Simulation summary

compound; symmetry; theory; atomic volume [Å³/atom]
In2MoO6; C2/c; r2SCAN+rVV10; 11.9
MgNiO3; R-3; r2SCAN+U; 9.3
Zr4CoPd; P4/mmm; SevenNet-l3i5 (machine-learned potential); 19.2
AgZn2WO6; C2/m; r²SCAN; 12.1